BaSrCuGeSi2 (space group Fmmm) / r2SCAN / modulus of rigidity 45.9 GPa / Young's modulus E 110 GPa / Poisson's ratio ν 0.20 / density 4.72 g/cc / bulk modulus 59.3 GPa / universal elastic anisotropy index 0.30
Co3Ni2 (space group P4132) / r2SCAN / modulus of rigidity 81 GPa / Young's modulus E 215 GPa